DFT-r2SCAN predicts that ScTiNi14 (space group P4/mmm) has an energy above hull of 55 meV/atom, a cohesive energy of 4.78 eV/atom, a states at Fermi level of 1.07 per eV per atom, an unenhanced Sommerfeld coefficient of 40.3 mJ/(mol K²) and a density of 8.45 g/cm³.
DFT-r2SCAN predicts that Pd4Ca5 (space group C2/m) has an energy above hull of 23 meV/atom, a cohesive energy of 3.60 eV/atom, a states at Fermi level of 0.36 per eV per atom, an unenhanced Sommerfeld coefficient of 7.56 mJ/(mol K²) and a density of 4.69 g/cm³.
DFT-r2SCAN predicts that Ca3Ta3NbN8 (space group R-3m) has an energy above hull of 53 meV/atom, a cohesive energy of 6.36 eV/atom, a states at Fermi level of 0.22 per eV per atom, an unenhanced Sommerfeld coefficient of 7.7 mJ/(mol K²), a density of 7.60 g/cm³ and a formation energy with spin-orbit coupling of -1.364 eV/atom.
r2SCAN+U gives La16Ni8O33 (space group I-4) an energy above hull of 15 meV/atom, a states at Fermi level of 0.04 per eV per atom, an unenhanced Sommerfeld coefficient of 5.7 mJ/(mol K²) and a density of 6.99 g/cm³.